La2Pd3Si3 [Pmmn] / DFT (r2SCAN) / unit cell volume (16 atoms): 316.8 Å³
cubic Mg2La [Fd-3m, #227] / DFT (PBEsol) / unit cell volume: 653.7 Å³ / number of formula units Z: 8
trigonal Cu2AgSn2 [P-3m1, #164] / AM05 / unit-cell volume: 91.75 Å³ / number of atoms in the cell: 5
TlSnS2 [C2/m] / DFT (r2SCAN) / unit cell volume (24 atoms): 604.8 Å³ / volume per atom: 25.20 Å³
triclinic In4Ga2As3P3 [P1, #1] / DFT (r2SCAN) / volume of the conventional unit cell (12 atoms): 300.8 Å³
In3Ga3STe5 [Cm] / rVV10 / unit-cell volume: 775.1 Å³ / number of formula units Z: 2
rock-salt hafnium carbide / OFR2 / volume of the conventional unit cell (8 atoms): 98.65 Å³
hexagonal Y2Fe17 / DFT (r2SCAN) / conventional cell volume: 522.9 Å³ / number of formula units Z: 2 / volume per atom: 13.76 Å³
tetragonal LiFe2P2 [I4/mmm, #139] / DFT (r2SCAN) / unit cell volume: 126.0 Å³ / number of atoms in the cell: 10
triclinic C4H5BrIN3 [P-1, #2] / PET-MAD-S 1.6+D3(BJ) (machine-learned potential) / unit-cell volume: 386.2 Å³ / number of formula units Z: 2 / volume per atom: 13.79 Å³
trigonal LaPaPt2Ge2 [P-3m1, #164] / DFT (r2SCAN) / unit cell volume: 129.8 Å³ / number of atoms in the cell: 6
MnP-type molybdenum monoarsenide / HSEsol / volume of the conventional unit cell (8 atoms): 124.5 Å³
LaOs4Sb12 [Im-3] / DFT (r2SCAN) / cell volume (34 atoms): 821.9 Å³
tetragonal ZrTi2Bi [P42/mmc, #131] / DFT (r2SCAN) / cell volume (8 atoms): 163.0 Å³
tetragonal PdAuAgIn [I-4m2, #119] / r2SCAN+rVV10 / cell volume (Z = 2): 136.8 Å³
orthorhombic nickel chromate [Cmcm, #63] / DFT (PBE) / volume of the unit cell (Z = 4): 281.5 Å³ / volume per atom: 11.73 Å³
tetragonal Pb2ZrRuO6 [P4/mmm, #123] / MACE-MPA-0 (machine-learned potential) / unit cell volume (Z = 1): 139.8 Å³ / volume per atom: 13.98 Å³
In5GaP2Bi4 [C2] / DFT (r2SCAN) / cell volume: 781.6 Å³ / number of formula units Z: 2
orthorhombic IrCuGe2 [Pnnm, #58] / DFT (r2SCAN) / volume of the conventional unit cell: 125.9 Å³ / number of atoms in the cell: 8
tetragonal Pb2TiSnO6 [P4/mmm, #123] / MACE-MPA-0 (machine-learned potential) / volume of the conventional unit cell: 132.4 Å³ / number of formula units Z: 1 / volume per atom: 13.24 Å³
rhombohedral MgSn2 [R32, #155] / DFT (r2SCAN) / unit-cell volume (hexagonal axes, 18 atoms): 449.0 Å³ / volume per atom: 24.94 Å³
MnP-type iridium monosilicide [Pnma, #62] / HSEsol / volume of the conventional unit cell: 109.7 Å³ / number of atoms in the cell: 8
Y2ScAlO [P4/mmm] / DFT (r2SCAN) / cell volume: 98.30 Å³ / number of atoms in the cell: 5
Ge5Si3O16 [Cmmm] / HSEsol / volume of the conventional unit cell: 409.0 Å³ / number of formula units Z: 2
cubic BaPtTe [P213, #198] / r2SCAN+rVV10 / volume of the unit cell (Z = 4): 358.8 Å³
Ge5S2Se3 [R-3m] / DFT (PBE) / volume of the conventional unit cell (hexagonal axes): 648.6 Å³ / number of atoms in the cell: 30 / volume per atom: 21.62 Å³
monoclinic Cu2HfSe3 [C2/m, #12] / r2SCANh / conventional cell volume (24 atoms): 502.6 Å³
tetragonal RbBiRu2O6 [P4/mmm, #123] / SevenNet-l3i5 (machine-learned potential) / unit cell volume: 127.1 Å³ / number of atoms in the cell: 10
tetragonal Nb2MoWO10 [P-4m2, #115] / DFT (r2SCAN) / unit cell volume: 197.3 Å³ / number of atoms in the cell: 14
Ca3GeS [Pm-3m] / DFT (LDA) / volume of the unit cell (Z = 1): 137.2 Å³
LaRhSn3 [I4mm] / PET-OMat-S (machine-learned potential) / unit-cell volume (Z = 2): 256.1 Å³ / volume per atom: 25.61 Å³
kesterite CNTSe / PET-OMat-S (machine-learned potential) / unit cell volume: 362.2 Å³ / number of atoms in the cell: 16 / volume per atom: 22.64 Å³